According to r2SCAN+rVV10 with HSE06 band edges, cubic CsH(110) grown on SnSe(100) (Pnma) has a band offset VBM(CsH) − VBM(SnSe) of -0.97 eV and a band offset CBM(CsH) − CBM(SnSe) of 1.27 eV.

At the LDA level, the (11-20) face of ZnAlAsS in R3m (3.9-Å-thick slab) shows a conduction band minimum below the vacuum level of 3.23 eV.

At the r2SCAN+rVV10 level, a rhombohedral Fe2O3(0001)/antifluorite K2S(111) junction shows a work of separation W_sep of 1.64 J/m^2, a shortest interatomic distance across the interface of 2.37 Å and an interface dipole of 3.79 eV.

According to r2SCAN+U, UPuCl6 in R-3 has a modulus of the U atomic spin moment with SO coupling of 2.60 μB, a modulus of the Pu atomic spin moment with SO coupling of 4.59 μB and a net spin magnetisation including spin-orbit coupling of 7.75 μB per formula unit.

At the HSE06 with spin–orbit coupling level, hole transport in TlVO2(SO4)·3H2O in P21 (remark: The holes are so heavy that they may hop rather than move in bands, which the calculation assumes) shows a maximum S²σ/τ at room temperature of 9.0 ×10¹⁰ W/(m K² s), a maximum S²σ/τ at 600 K of 8.1 ×10¹⁰ W/(m K² s) and a maximum S²σ/τ at 900 K of 6.3 ×10¹⁰ W/(m K² s).

At the r²SCAN level, Ag3In(PO4)2 in C2/m shows an electron density-of-states effective mass of 0.44 m₀, an electron effective density of states (Nc) at room temperature of 7.4e+18 cm⁻³, a ΔE to next CB of 2.55 eV, an effective mass of holes of 3.9 m₀, a hole density-of-states effective mass of 6.1 m₀ and an effective density of states in the valence band at room temperature of 3.8e+20 cm⁻³.

At the r²SCAN level, AuIn3Ga3Ge2 in P-62m shows a Ge 4p electron count per atom (filled states) of 2.7 and a barycentre of the filled part of the Ge 4p band referenced to the Fermi energy of -3.45 eV.

At the r²SCAN level, Ra3ZnNb2O9 in P-3m1 shows a ΔE(VB1–VB2) of 0.00 eV.

At the r²SCAN level, PtPd5 in P-6m2 shows a calculated E_gap of 0.00 eV.

According to r²SCAN, CdAc2O4 in I4/mmm has a mean nearest-neighbor separation of 2.237 Å, an a of 4.237 Å, a unit cell dimension c of 13.09 Å and an average Cd-site bond length (4 nearest neighbors) of 2.118 Å.

According to r2SCAN+rVV10, SnAsSe4 in C2/m has a principal EFG component Vzz at the Sn site of 2.76 ×10²¹ V/m², a ηQ(Sn) of 0.14, a principal EFG component Vzz at the As site of 1.44 ×10²¹ V/m², a ηQ(As) of 0.17, an absolute value of the nuclear quadrupole coupling constant of arsenic of 10.8 MHz and a position of the highest-frequency peak in the arsenic NQR spectrum of 5.43 MHz.

At the r2SCAN shifted to the HSE06 gap level, CsKPdH4 in I-4m2 shows an ordinary index no at 589 nm (E ⊥ c) of 1.78 and a nc(589 nm) of 1.76.